Computed values

According to r2SCAN+rVV10 shifted to the HSE06 gap, monoclinic Rb2PaSb2S6 (space group C2/m) has a calculated offset of the absorption onset above the band gap of 0.17 eV, a lowest photon energy with direct absorption coefficient α_dir ≥ 10 μm⁻¹ of 3.80 eV, a direct optical absorption coefficient α at λ = 589 nm of 0.12 per μm and a photovoltaic efficiency limit of a 0.5 μm film from direct optical transitions of 13.3 %. At the r2SCAN+U level, Li4Y3VO8 (space group C2) shows a net magnetic moment μ of 0.0 Bohr magnetons per atom. According to r2SCAN, KSnBr3 (space group R3c) has a stiffness matrix element C33 of 7.12 GPa, a stiffness matrix element C44 of 3.60 GPa, a highest phonon frequency at q = 0 for the cell used in the calculation of 174.3 cm-1, a Poisson's ratio (Hill) of 0.336, a v_L (polycrystal) of 1.732 km s⁻¹ and a transverse acoustic velocity v_T in polycrystalline form of 0.862 km s⁻¹. At the r2SCAN level, orthorhombic Sr2Ag4In3 (space group Cmce) shows an unscreened Drude plasma frequency ħω_p of 4.23 eV, a lowest bare plasma energy over all polarisations of 4.03 eV, a first (lowest) plasmon energy of 9.54 eV, a Q_LSP (−ε′/ε″) at 633 nm of 1.1, a solar absorptivity of the opaque material of 26 % and a luminous transmittance T_lum for a 10 nm thin film of 34 %. At the r2SCAN+rVV10 level, RbLiReCl6 (space group P-31c) shows a net magnetic moment μ of 0.0 Bohr magnetons per atom. At the r2SCAN level, triclinic Cr12BP3 (space group P1) shows a density of 6.12 g/cm3. According to r2SCAN+rVV10 with HSE06 band edges, a magnesium atom occupying an arsenic lattice site (Mg(As)) in orpiment (As2S3) (at (0.1, 0.31, 0.23), Wyckoff 4e, for the growth condition that minimizes the defect's E_f) has a formation energy with the Fermi level at midgap of 1.32 eV. According to r2SCAN, HfTi3Sn2C2 (space group P3m1) has a stiffness matrix element C11 of 268 GPa, a stiffness matrix element C12 of 75.9 GPa, a stiffness matrix element C13 of 83.9 GPa, a stiffness matrix element C33 of 273 GPa, a stiffness matrix element C44 of 100 GPa and a stiffness matrix element C14 of -2.9 GPa.